Computed values

Calculations on V3C (Cmcm) with HSE yield a conventional cell volume of 168.4 Å³ and a number of formula units Z of 4.
Calculations on Ag2VF8 (P-1) with r2SCAN+U yield a conventional cell volume (Z = 1) of 165.3 Å³ and a volume per atom of 15.03 Å³.
With GGA-PBEsol, we obtain for ZnHg7Se4Te4 (P3m1) a conventional cell volume of 494.2 Å³ and a number of formula units Z of 1.
Calculations on Cd2AgAl (F-43m) with rev-vdW-DF2 yield a conventional cell volume of 320.6 Å³ and a number of formula units Z of 4.